DFT results

r2SCAN+D3(BJ) run on CdI2 [P-3m1], sheet, 2 layers finished: cleavage energy = 0.20 J/m²